Calculated properties

r²SCAN+rVV10 run on Cu1 Li2 P1 (space group F-43m) finished: unit cell volume = 187.7 Å³, number of atoms in the cell = 16, volume per atom = 11.73 Å³
r²SCAN+U run on BeMn(BO3)2 (space group R-3) finished: unit cell volume (hexagonal axes, 30 atoms) = 229.8 Å³
PBE run on Cd1 Co2 Mg1 O4 (space group Pm) finished: unit cell volume = 105.6 Å³, number of atoms in the cell = 8
PBEsol run on Ge2 Nb3 Si1 Zr3 (space group P-62m) finished: unit cell volume (9 atoms) = 161.9 Å³
EAM (force field) run on Al2 Cu1 Pt1 Ti2 (space group P-6m2) finished: unit cell volume (6 atoms) = 95.76 Å³, volume per atom = 15.96 Å³
r2SCAN run on La2MgAl7 (space group P-4m2) finished: unit cell volume (Z = 1) = 218.3 Å³
PET-OMat-S (machine-learned potential) run on Al3 Co1 Mo2 Ti6 (space group Cmmm) finished: unit cell volume (Z = 2) = 375.4 Å³
r2SCAN run on Ba1 Bi1 H1 Mg1 (space group P4/nmm) finished: unit cell volume = 213.7 Å³, number of formula units Z = 2
r2SCAN run on Pa2UO7 (space group R-3m) finished: unit cell volume (hexagonal axes) = 408.0 Å³, number of formula units Z = 3, volume per atom = 13.60 Å³
r²SCAN+rVV10 run on Br1 Cl4 Ta1 (space group P-1) finished: unit cell volume (Z = 2) = 325.3 Å³
r²SCAN+rVV10 run on RuRhInSb4 (space group Cc) finished: unit cell volume (Z = 4) = 655.2 Å³, volume per atom = 23.40 Å³
LDA run on Al1 As3 Ga2 (space group C2) finished: unit cell volume (24 atoms) = 530.4 Å³, volume per atom = 22.10 Å³